[DFT (r2SCAN)] Sn3PbSe4 [Cmmm]: wavenumber of the lowest-lying optical phonon at the Brillouin zone centre (negative if imaginary) = -61.45 cm^-1
[SG4] Li2RbCsS2 [P4mm]: wavenumber of the lowest-lying optical phonon at the Brillouin zone centre (negative if imaginary) = 66.11 cm^-1, relative permittivity ε_r (electronic contribution, averaged over directions) = 4.117, long-wavelength index of refraction (isotropic average) = 2.029, birefringence n_∥ − n_⊥ relative to the optic axis = -0.051